At the MACE-MPA-0 (machine-learned potential) level, AsGa3Hg3Sb2Te3 [No. 8] shows a unit cell volume (24 atoms) of 771.0 Å³.

According to PET-OMat-S (machine-learned potential), Ag3Mg2Sc2 [No. 166] has a unit cell volume (hexagonal axes, Z = 3) of 442.5 Å³.